Calculated properties

r²SCAN gives HfZr2IrAu2Al3 [Amm2] an elastic stiffness constant C44 of 68.7 GPa, an elastic stiffness constant C55 of 101 GPa and an elastic stiffness constant C66 of 102 GPa. r²SCAN gives MnPd2Pt8 [C2/m] an elastic stiffness constant C44 of 95.3 GPa, an elastic stiffness constant C55 of 59.9 GPa, an elastic stiffness constant C66 of 93.2 GPa, an elastic stiffness constant C15 of -5.3 GPa, an elastic stiffness constant C25 of -2.4 GPa and an elastic stiffness constant C35 of 7.3 GPa. r²SCAN+U gives Y2FeO5 [Pnma] an elastic stiffness constant C44 of 83.0 GPa, an elastic stiffness constant C55 of 57.0 GPa and an elastic stiffness constant C66 of 65.2 GPa. r²SCAN gives half-Heusler YNiSb an elastic stiffness constant C11 of 205 GPa, an elastic stiffness constant C12 of 44.8 GPa and an elastic stiffness constant C44 of 51.1 GPa. r²SCAN gives Sr6CuZn5 [Cmmm] an elastic stiffness constant C11 of 52.9 GPa, an elastic stiffness constant C12 of 14.5 GPa, an elastic stiffness constant C13 of 19.3 GPa, an elastic stiffness constant C22 of 53.9 GPa, an elastic stiffness constant C23 of 18.9 GPa and an elastic stiffness constant C33 of 47.0 GPa. r²SCAN gives SrF2 (strontium difluoride) [Pnma] an elastic stiffness constant C44 of 13.2 GPa, an elastic stiffness constant C55 of 36.1 GPa and an elastic stiffness constant C66 of 36.7 GPa. r²SCAN predicts that Ca2Pd3O8 [R-3m] has an elastic stiffness constant C11 of 222 GPa, an elastic stiffness constant C12 of 106 GPa, an elastic stiffness constant C13 of 84.8 GPa, an elastic stiffness constant C33 of 176 GPa, an elastic stiffness constant C44 of 37.4 GPa and an elastic stiffness constant C14 of -10.4 GPa. r²SCAN+U predicts that Mg3Mn5O4(BO3)4 [P1] has an elastic stiffness constant C45 of 0.4 GPa, an elastic stiffness constant C46 of -1.5 GPa and an elastic stiffness constant C56 of 0.2 GPa. r²SCAN gives La4YIn [P2_1/m] an elastic stiffness constant C11 of 58.2 GPa, an elastic stiffness constant C12 of 22.7 GPa, an elastic stiffness constant C13 of 20.9 GPa, an elastic stiffness constant C22 of 55.8 GPa, an elastic stiffness constant C23 of 18.7 GPa and an elastic stiffness constant C33 of 62.9 GPa. r²SCAN+rVV10 predicts that La4PtTe3 [Cmmm] has an elastic stiffness constant C11 of 90.8 GPa, an elastic stiffness constant C12 of 24.5 GPa, an elastic stiffness constant C13 of 61.6 GPa, an elastic stiffness constant C22 of 120 GPa, an elastic stiffness constant C23 of 22.6 GPa and an elastic stiffness constant C33 of 99.5 GPa. r²SCAN gives CaLa3Rh8 [R3m] an elastic stiffness constant C11 of 212 GPa, an elastic stiffness constant C12 of 112 GPa, an elastic stiffness constant C13 of 103 GPa, an elastic stiffness constant C33 of 222 GPa, an elastic stiffness constant C44 of 41.1 GPa and an elastic stiffness constant C14 of -12.3 GPa. r²SCAN predicts that Ti2MoZn [Fm-3m] has an elastic stiffness constant C11 of 208 GPa, an elastic stiffness constant C12 of 129 GPa and an elastic stiffness constant C44 of 57.7 GPa.